Calculated properties

Calculations on monoclinic Tl4Ca3O9 (space group C2/m) with HSE06 yield a unit cell volume of 443.2 Å³ and a number of atoms in the cell of 32.
With r2SCAN+D4, we obtain for beta-magnesium molybdate a unit cell volume of 636.5 Å³ and a number of atoms in the cell of 48.
With HSE06, we obtain for monoclinic La2Ag3Al (space group Cm) a unit cell volume (Z = 2) of 294.9 Å³ and a volume per atom of 24.57 Å³.
With GGA-PBEsol, we obtain for tetragonal Pb3CdSe4 (space group I4/mmm) a unit cell volume (16 atoms) of 431.7 Å³ and a volume per atom of 26.98 Å³.
With r2SCAN+D3(BJ), we obtain for 3R-tantalum disulfide a unit cell volume (hexagonal axes) of 174.8 Å³ and a number of formula units Z of 3.
With GGA-PBEsol, we obtain for trigonal NaGaS2 (space group P-3m1) a unit cell volume (Z = 1) of 73.53 Å³ and a volume per atom of 18.38 Å³.
With HSE06, we obtain for rhombohedral Ag8Ga7RhO16 (space group R-3m) a unit cell volume (hexagonal axes) of 1163 Å³ and a number of formula units Z of 3.
With r2SCAN+rVV10, we obtain for rhombohedral ordered Mg0.5Hg0.5Te (space group R3m) a unit cell volume (hexagonal axes, 12 atoms) of 408.5 Å³.
With GGA-PBEsol, we obtain for orthorhombic Zr2NbN3 (space group Immm) a unit cell volume (Z = 2) of 136.1 Å³ and a volume per atom of 11.34 Å³.
Calculations on rhombohedral MnIr2Al4 (space group R-3m) with r²SCAN yield a unit cell volume (hexagonal axes) of 313.1 Å³ and a number of atoms in the cell of 21.
With GGA-PBEsol, we obtain for monoclinic La3Rh2ZnGa2 (space group Cm) a unit cell volume (Z = 4) of 710.7 Å³ and a volume per atom of 22.21 Å³.
Calculations on monoclinic lead aluminate (space group P21/m) with HSE06 yield a unit cell volume (14 atoms) of 166.0 Å³.
With r2SCAN-L, we obtain for orthorhombic CuAg (space group Pmmn) a unit cell volume (Z = 2) of 59.72 Å³.
Calculations on tetragonal Hf2VMoGa2 (space group P-4m2) with r²SCAN yield a unit cell volume of 101.8 Å³ and a number of atoms in the cell of 6.
With r²SCAN, we obtain for WPdSi (space group Pnma) (remark: doubtful: it relaxed to a cell whose proportions differ from the given one's by over 8%) a unit cell volume (Z = 4) of 173.5 Å³.
With GGA-PBEsol, we obtain for orthorhombic Ir3PtB8 (space group Fmm2) a unit cell volume (48 atoms) of 458.6 Å³.
With HSE06, we obtain for YAu2Ge2 (space group I4/mmm) a unit cell volume of 197.2 Å³ and a number of formula units Z of 2.
Calculations on monoclinic MoPt2Pd2 (space group C2/m) with r²SCAN yield a unit cell volume of 150.4 Å³, a number of formula units Z of 2 and a volume per atom of 15.04 Å³.
Calculations on hexagonal HfVP (space group P-62m) with r²SCAN yield a unit cell volume of 135.7 Å³ and a number of atoms in the cell of 9.
With GGA-PBE, we obtain for CdI2-type titanium dichloride a unit cell volume of 72.87 Å³ and a number of atoms in the cell of 3.
With r2SCAN+rVV10, we obtain for γ-bromoform (CHBr3) a unit cell volume (10 atoms) of 231.0 Å³.
Calculations on tetragonal MgY2GaO (space group P4/mmm) with GGA-PBEsol yield a unit cell volume of 92.99 Å³ and a number of atoms in the cell of 5.
With GGA-PBEsol, we obtain for monoclinic AsTeS (space group C2/m) a unit cell volume (12 atoms) of 331.5 Å³ and a volume per atom of 27.63 Å³.
Calculations on tetragonal PdCrO4 (space group I41md) with PET-OMat-S (machine-learned potential) yield a unit cell volume (24 atoms) of 250.5 Å³.
With GGA-PBEsol, we obtain for monoclinic HgBiSbF8 (space group Cm) a unit cell volume of 348.7 Å³ and a number of atoms in the cell of 22.
Calculations on rhombohedral Ca3Ni8Au (space group R3m) with r²SCAN yield a unit cell volume (hexagonal axes, Z = 3) of 518.4 Å³.
With r2SCAN+rVV10, we obtain for CaSnO3 (space group Pnma) a unit cell volume of 245.4 Å³ and a number of formula units Z of 4.
With r²SCAN, we obtain for monoclinic SrLaAsSe (space group C2) a unit cell volume (32 atoms) of 977.1 Å³.
With PET-OMAD-S (machine-learned potential), we obtain for orthorhombic silver gallium sulfide (space group Amm2) a unit cell volume of 686.0 Å³ and a number of formula units Z of 8.
Calculations on tetragonal Sn3Ge (space group I-42d) with r²SCAN yield a unit cell volume of 512.0 Å³, a number of formula units Z of 4 and a volume per atom of 32.00 Å³.
With GGA-PBEsol, we obtain for HgS (space group I-4m2) a unit cell volume (Z = 2) of 102.0 Å³ and a volume per atom of 25.51 Å³.
With LAK, we obtain for cubic LaAlBr6 (space group Fm-3m) a unit cell volume (32 atoms) of 1288 Å³.